First-principles data

compound, space group, case, functional, remark, effective mass of electrons [m_0]
Si₂C₃, "C2/m, #12", "+2% uniaxial strain along [100], other dimensions held", DFT (PBEsol), -, 0.57
TlGaI₄, "P2₁/c, #14", -, r2SCAN+rVV10, -, 1.50
PtRhSnO₆, "P4₂nm, #102", -, r2SCAN meta-GGA, -, 9.30
Cs₂PdH₂, "I4/mmm, #139", -, DFT (PBEsol), -, 0.35
CaPbAc₂O₆, "P2₁/c, #14", -, r2SCAN meta-GGA, -, 0.60
Cd2ZnSe3, Imm2, -, r2SCAN+rVV10, -, 0.11
Sr₂GaSiP, "P2₁/m, #11", -, r2SCAN+rVV10, -, 0.45
Ba₂BiCl, "R3̄m, #166", -, r2SCAN+rVV10, -, 0.42
Bi₄MnSe₇, "C2/m, #12", -, r2SCAN+rVV10, -, 0.19
Co2Mn3Fe(PO4)6, P1, -, r2SCAN+U, -, 1.30
RbTlOsCl₆, "C2, #5", -, r2SCAN+rVV10, -, 47.00
Tl₂CeGeSe₄, "P2/m, #10", -, r2SCAN+rVV10, -, 23.00
C9H14N2O2S2, P-1, -, r2SCAN+rVV10, -, 3.30
BaAg(CO₃)₂, "C2/c, #15", -, r2SCAN meta-GGA, -, 4.20
C₃H₃IO₂, "Cmce, #64", -, r2SCAN+D3(BJ), -, 1.95
ordered Mg₀.₂₅Zn₀.₇₅Se₀.₁₂₅S₀.₁₂₅Te₀.₇₅, "Cm, #8", -, DFT (PBEsol), -, 0.11
MgB₂GeN₄, "I4̄2m, #121", -, r2SCAN meta-GGA, doubtful, 0.59
ordered SnSbO₂I₀.₅Cl₀.₅, "Amm2, #38", -, DFT (PBEsol), doubtful: it relaxed to a cell whose proportions differ from the given one's by over 8%, 0.34
Rb₄AuHBr₂, "P2/m, #10", -, r2SCAN+rVV10, -, 0.58
Eu(NH₃)₂(BH₄)₂, "Pbcn, #60", -, r2SCAN+rVV10, -, 0.70
harmunite (CaFe₂O₄), -, -, r2SCAN+U, -, 2.60
Cs3HIBr, P21/m, -, r2SCAN+rVV10, -, 0.69
SrLaMnNbO₆, "Pc, #7", -, r2SCAN+U, -, 4.40
Al₂SeSCl₂, "Pm, #6", -, r2SCAN+D4, -, 0.40